First-principles data

r2SCAN+rVV10 run on Pm-3m Ti₃AlC(100)/Fm-3m GeTe(100) interface finished: shortest interatomic distance across the interface = 2.00 Å, interfacial dipole = 0.40 eV
r2SCAN+rVV10 run on UHfS4 [Imma] finished: unscreened plasma frequency = 0.59 eV, √⟨v_F²⟩ = 1.39 ×10⁵ m/s, ρ·λ = 214 ×10⁻¹⁶ Ω m², smallest intraband plasma frequency = 0.38 eV, maximum plasma energy ħω_p = 0.84 eV, electrical resistivity times electron mean free path (ρ·λ) for transport along the best axis = 106 ×10⁻¹⁶ Ω m²
r²SCAN run on ZnBe₂Se₃ [Cc, No. 9] finished: highest polar longitudinal optical phonon frequency = 541 1/cm
r²SCAN run on Nb₂FeRuAs₂ [Pm, No. 6] finished: CBM effective mass = 0.33 m_e
r²SCAN run on Sc₄Rh₂Pd₃ [P-3m1, No. 164] finished: lightness (L*) = 74, a* = 2, yellowness (b*) = 11, C* (CIELAB color) = 11
PBE0 run on ordered Hf₀.₅Zr₀.₅O₂ [Pc, No. 7], complex of lanthanum replacing zirconium and scandium replacing hafnium, an ordered alloy (remark: the host may rearrange around La_Zr–Sc_Hf(+1)) finished: (0/1+) charge transition level above the VBM = 1.04 eV
r2SCAN+rVV10 run on P6₃/mmc Co(0001)/F-43m GaP(111)B interface finished: shortest interatomic distance across the interface = 2.18 Å, interfacial dipole = -0.726 eV
r²SCAN run on (102)-oriented Ba₂Si₃O₈ surface [P2₁, No. 4], terminated by 2 Ba, with 2 O and 2 O beneath, from the bulk band edges finished: E_vac − E_VBM = 4.30 eV